Simulation summary

According to r²SCAN+rVV10, trigonal Sb₂Te(0001)/hexagonal CdS(112̄0) has a shortest nearest-neighbor distance across the interface of 3.09 Å and a potential step due to the interface dipole of -0.561 eV. At the r²SCAN+rVV10 level, trigonal Ta₂C(011̄1)/tetragonal SnO₂(101) shows a shortest nearest-neighbor distance across the interface of 2.00 Å and a potential step due to the interface dipole of -1.06 eV. According to r²SCAN+rVV10, monoclinic Ni₃Sn₄(001)/cubic SrTiO₃(100) has a shortest nearest-neighbor distance across the interface of 1.96 Å and a potential step due to the interface dipole of 0.374 eV. According to r²SCAN+rVV10, P6422 TaSi2(10-10) on Fm-3m SrSe(100) has a shortest nearest-neighbor distance across the interface of 2.64 Å and a potential step due to the interface dipole of 1.18 eV. At the r²SCAN+rVV10 level, cubic SmRh(110)/cubic SrO(100) shows a shortest nearest-neighbor distance across the interface of 2.39 Å. At the r²SCAN+rVV10 level, R-3m PtCoO2(0001) on R-3c Al2O3(01-12), fit 3 shows a shortest nearest-neighbor distance across the interface of 2.07 Å and a potential step due to the interface dipole of 0.269 eV. At the r²SCAN+rVV10 level, cubic Ni(110)/tetragonal CuGaTe₂(110) shows a shortest nearest-neighbor distance across the interface of 2.33 Å and a potential step due to the interface dipole of -0.10 eV. At the r²SCAN+rVV10 level, hexagonal Ti(101̄1)/cubic Li₂O(111) shows a shortest nearest-neighbor distance across the interface of 1.91 Å and a potential step due to the interface dipole of 3.27 eV. At the r²SCAN+rVV10 level, W(100) (Im3̄m)/HfO₂(100) (Pca2₁) shows a shortest nearest-neighbor distance across the interface of 2.00 Å and a potential step due to the interface dipole of -0.332 eV. At the r²SCAN+rVV10 level, cubic NiAl(110)/cubic GaN(110) shows a shortest nearest-neighbor distance across the interface of 1.93 Å and a potential step due to the interface dipole of 0.07 eV. According to r²SCAN+rVV10, monoclinic Lu₂WO₆(100)/cubic BeSe(110) has a shortest nearest-neighbor distance across the interface of 1.53 Å. According to r²SCAN+rVV10, cubic SiC₂N₄(100)/monoclinic HfO₂(111̄) has a shortest nearest-neighbor distance across the interface of 1.63 Å. At the r²SCAN+rVV10 level, hexagonal PtSb(101̄0)/cubic La₂O₃(110) shows a shortest nearest-neighbor distance across the interface of 2.01 Å and a potential step due to the interface dipole of 2.58 eV. At the r²SCAN+rVV10 level, R-3m Bi(01-12) on Pmn21 Cu3PSe4(110) shows a shortest nearest-neighbor distance across the interface of 2.81 Å and a potential step due to the interface dipole of -0.43 eV. According to r²SCAN+rVV10, cubic TaIr₃(100)/cubic LaP(100) has a shortest nearest-neighbor distance across the interface of 2.45 Å and a potential step due to the interface dipole of 1.45 eV. At the r²SCAN+rVV10 level, hexagonal Mg(0001)/monoclinic CaAl₄O₇(111̄) shows a shortest nearest-neighbor distance across the interface of 1.97 Å.